{"compound": "Mn2SiP4O14", "space_group": "C2/c, #15", "method": "r²SCAN+U", "distance to the next valence band of its spin [eV]": 0.08}
{"compound": "BAs0.969N0.031", "space_group": "F-43m", "system": "random alloy", "method": "r²SCAN", "mean nearest neighbour distances (B–As) [Å]": 2.07, "mean nearest neighbour distances (B–N) [Å]": 1.71}
{"compound": "W2CuYO8", "space_group": "P-1, #2", "system": "hole-type charge carriers", "method": "HSE06 + spin-orbit coupling", "Seebeck coefficient at 600 K (doping 1e+18 per cm³) [μV/K]": 737, "Seebeck coefficient at 600 K (doping 1e+19 per cm³) [μV/K]": 539, "Seebeck coefficient at 600 K (doping 1e+20 per cm³) [μV/K]": 342, "Seebeck coefficient at 600 K (doping 1e+21 per cm³) [μV/K]": 154}
{"compound": "cubic zirconium dioxide(211)", "space_group": "Fm-3m, #225", "system": "terminated by O (out of ZrO2) over ZrO (out of ZrO2) and ZrO2, from the bulk band edges", "method": "HSE", "surface electron affinity [eV]": 3.7, "experiment": "ZrO2 (phase not stated): surface electron affinity 2.5 eV"}
{"compound": "Al2Te5", "space_group": "C2/m, #12", "system": "Sb dopant on a Te site (Sb_Te), site 2a at 0 0 0", "method": "r²SCAN+rVV10 with HSE06 band edges", "zero phonon line (hole capture at charge -1) [eV]": 0.83, "relaxation energy (hole capture at charge -1) [eV]": 0.23, "mean phonon energy (hole capture at charge -1) [meV]": 16, "lower bound on the Huang Rhys factor (hole capture at charge -1)": 14.6, "classical barrier to nonradiative capture (hole capture at charge -1) [eV]": 0.41, "emission peak if radiative (hole capture at charge -1) [eV]": 0.61}
{"compound": "chalcopyrite BeSnAs2", "space_group": "I-42d", "method": "r²SCAN", "electronic permittivity": 11.46, "lowest optical vibration at Γ [cm⁻¹]": 84, "highest vibration at Γ, with the longitudinal shift [cm⁻¹]": 526, "mean frequency of the polar vibrations [cm⁻¹]": 177}
{"compound": "rhombohedral LaSb5O12(10-11) grown on hexagonal InN(10-10)", "method": "r²SCAN+rVV10", "work of separation [J/m²]": 0.91, "shortest distance across [Å]": 2.16, "interface dipole [eV]": 1.39}
{"compound": "Al2Ag4MgY", "space_group": "R-3m, #166", "method": "r²SCAN", "formation energy [eV/atom]": -0.2}
{"compound": "AgCsGeF6", "space_group": "F-43m, #216", "method": "HSE", "magnetic moment [μB/atom]": 0.0}
{"compound": "TaAlCa2O6(010)", "space_group": "P2_1/c, #14", "system": "8.1 Å film", "method": "r²SCAN+rVV10", "surface energy [J/m2]": 1.9}
{"compound": "GaZn4Sc5", "space_group": "P4/mmm, #123", "method": "r²SCAN", "volume [Å³/atom]": 18}
{"compound": "YMg4Pt", "space_group": "Pmma", "method": "r²SCAN", "computed band gap [eV]": 0.0}
{"compound": "MoPt2Se5Te", "space_group": "Cm", "method": "r²SCAN", "computed band gap [eV]": 0.2}
{"compound": "Fd-3m SrPd2(111) on I4/mcm Ni2B(110)", "method": "r²SCAN+rVV10", "work of separation [J/m²]": 2.58, "shortest distance across [Å]": 2.15, "contact potential [eV]": -1.65}
{"compound": "Mg2IrAu", "space_group": "P4/mmm", "method": "r²SCAN", "field gradient Vzz (Mg) [×10²¹ V/m²]": 1.31, "field gradient's asymmetry (Mg)": 0.82, "quadrupole coupling size (Mg) [MHz]": 6.31, "highest NQR line (Mg) [MHz]": 1.72}
{"compound": "GeSiTe3", "space_group": "P-1, #2", "method": "r²SCAN+rVV10", "density [g/cm³]": 4.59, "energy above competing phases [meV/atom]": 45, "cohesive energy [eV/atom]": 3.31}
{"compound": "BiInY6O2", "space_group": "Fm-3m, #225", "method": "GGA-PBEsol", "lowest optical phonon at the zone centre (negative if imaginary) [cm⁻¹]": 69.11}
{"compound": "Cu2ZnAsS4", "space_group": "I-42m", "method": "r²SCAN", "mean Bader basin volume (Cu) [Å³]": 13.6, "mean Bader basin volume (Zn) [Å³]": 13.2, "mean Bader basin volume (As) [Å³]": 18.3, "mean Bader basin volume (S) [Å³]": 23.9}
{"compound": "Sn9In2Ba", "space_group": "R-3m, #166", "method": "r²SCAN", "states at the Fermi level per eV per atom of its element (Ba 5d)": 0.44, "states at the Fermi level per eV per atom of its element (In 5s)": 0.14, "states at the Fermi level per eV per atom of its element (In 5p)": 0.38, "states at the Fermi level per eV per atom of its element (Sn 5s)": 0.10, "states at the Fermi level per eV per atom of its element (Sn 5p)": 0.39}
{"compound": "Y4GeO8", "space_group": "Pnma", "system": "Zr on Y's site, site 4c at 0.02 0.25 0.03, in the growth that favours it most", "method": "r²SCAN with HSE06 band edges", "remark": "further charges may be stable", "formation energy with Fermi level in mid gap [eV]": -0.34}
{"compound": "Y6As5F", "space_group": "C2/m, #12", "method": "r²SCAN", "states at the Fermi level per eV per atom of its element (Y 4d)": 0.50, "states at the Fermi level per eV per atom of its element (As 4s)": 0.002, "states at the Fermi level per eV per atom of its element (As 4p)": 0.062, "states at the Fermi level per eV per atom of its element (F 2p)": 0.036}
{"compound": "Cu6Ge2HI6Br", "space_group": "P3m1, #156", "method": "HSE06+D3", "computed band gap [eV]": 1.0}
{"compound": "Ba2PdGe", "space_group": "Amm2", "method": "r²SCAN", "computed band gap [eV]": 0.0}
{"compound": "CoFe5", "space_group": "P2/m, #10", "method": "rMS-RPBEl", "remark": "doubtful: it includes the strain energy of another functional's geometry", "formation energy [eV/atom]": 0.0}